Within DFT-r2SCAN, FeNiCu2 (R3m) is found to have a nearest neighbours (Fe–Ni) of 2.48 Å and a nearest neighbours (Cu–Cu) of 2.51 Å.
Within DFT-r2SCAN, the (101) scheelite-type ZnSrF4 surface (SrF-terminated, with F beneath) is found to have a surface energy of 0.71 J/m2.
Mobile electrons in ordered InAs0.5P0.5 (I-42d) was studied in HSE06 + SOC, where its highest power factor over relaxation time (300 K) equals 0.92 ×10¹⁰ W/(m K² s), its highest power factor over relaxation time (600 K) equals 2.5 ×10¹⁰ W/(m K² s) and its highest power factor over relaxation time (900 K) equals 4.6 ×10¹⁰ W/(m K² s).
MnSnO3 (manganese metastannate) (C2/c) was studied in r2SCAN+U, where its electron effective mass equals 0.34 m_e.
Within DFT-PBEsol, Ta2S5 (C2/c) is found to have a computed smallest direct gap of 0.343 eV.
ZnAl2O4(100) covered by MgO(100) was studied in r2SCAN+rVV10 with HSE06 band edges, where its valence offset (film less substrate) equals 2.44 eV and its conduction offset (film less substrate) equals 3.09 eV.
the Sr3Sn2O7(100)/t-ZrO2(001) interface was studied in r2SCAN+rVV10, where its work of separation equals 1.01 J/m², its shortest distance across equals 2.05 Å and its interface dipole equals -2.88 eV.
Na2SrU2O7 (I4/mmm) was studied in r2SCAN+U, where its energy above hull equals 31 meV/atom and its density equals 6.36 g/cm³.
Interstitial H in NaAgZnF4 (Imma) (in the growth that favours it most) was studied in r2SCAN with HSE06 band edges, where its formation energy with Fermi level in mid gap equals 1.55 eV.
The point defect Cd_{Ga} in GaCd2AgSe4 (I-42m) was studied in r2SCAN+rVV10 with HSE06 band edges, where its unpaired electrons (charge 0) equals 1 and its unpaired electrons (charge -1) equals 0.00.
Within r2SCAN with HSE06 band edges, the point defect N_{O} in In2Ge2O7 (indium germanate) (Fd-3m) (Wyckoff position 8a at (0.12, 0.12, 0.12), chemical potentials most favourable to the defect) (remark: further charges may be stable) is found to have a formation energy with Fermi level in mid gap of 2.65 eV.
BaSrLaBiO6 (P222) was studied in DFT-r2SCAN, where its mean Bader charge (Ba) equals 1.59 e, its mean Bader charge (Sr) equals 1.65 e, its mean Bader charge (La) equals 2.10 e, its mean Bader charge (Bi) equals 2.58 e and its mean Bader charge (O) equals -1.32 e.
Sr8Ag2P (C2/m) was studied in r2SCAN+rVV10, where its states at the Fermi level per eV per atom of its element (Sr 4d) equals 0.60, its states at the Fermi level per eV per atom of its element (Ag 4d) equals 0.016 and its states at the Fermi level per eV per atom of its element (P 3p) equals 0.19.
Within DFT-r2SCAN, Al4MnCr (P4/mmm) is found to have a resistivity times mean free path along worst axis of 103 ×10⁻¹⁶ Ω m² and a spin polarisation of current of 33 %.
I4122 CdAs2(100) on Fm-3m SnTe(111) was studied in r2SCAN+rVV10 with HSE06 band edges, where its valence offset (film less substrate) equals -1.00 eV and its conduction offset (film less substrate) equals -0.348 eV.
Within DFT-r2SCAN, the (11-1) face of SrRuO3 (SRO) (P21/m) (O-terminated, with O beneath) is found to have a filled surface states above valence top of 0.40 eV, an empty surface states below conduction bottom of 0.30 eV and a tensile surface stress averaged over directions of 0.9 N/m.
Within DFT-r2SCAN, La2Ni4Sn3Sb (P-4m2) is found to have a permittivity at 633 nm (ε1) of -0.68 and a permittivity at 633 nm (ε2) of 14.
ScY3S6 (R-3) (T = 600 K) was studied in DFT-r2SCAN, where its lattice thermal conductivity within one 100 nm grain (a) equals 1.9 W/(m K), its lattice thermal conductivity within one 100 nm grain (b) equals 1.9 W/(m K) and its lattice thermal conductivity within one 100 nm grain (c) equals 1.6 W/(m K).
LaTiO3 (R-3c) was studied in r2SCAN+U, where its electron effective mass equals 1.50 m_e.
Within r2SCAN+U, Fe2YBa3O9 (P3m1) is found to have a bulk modulus of 119 GPa.
Within DFT-HSE06, the (021) face of Rb2UF6 (rubidium hexafluorouranate(IV)) (Cmcm) (F-terminated, with Rb and 3 F beneath, from the bulk band edges) is found to have a surface electron affinity of 1.83 eV.
Within DFT-r2SCAN, orthorhombic lanthanum hydroxycarbonate (P212121) (T = 300 K) is found to have a frequency below which heat is carried (50%) of 55 cm-1.
NaCl-type erbium phosphide was studied in DFT-r2SCAN, where its elastic constant (C11) equals 224 GPa, its elastic constant (C12) equals 30.1 GPa and its elastic constant (C44) equals 55.1 GPa.
Within DFT-r2SCAN, CdUO4 (cadmium uranate) (R-3m) is found to have a formation energy of -2.64 eV/atom.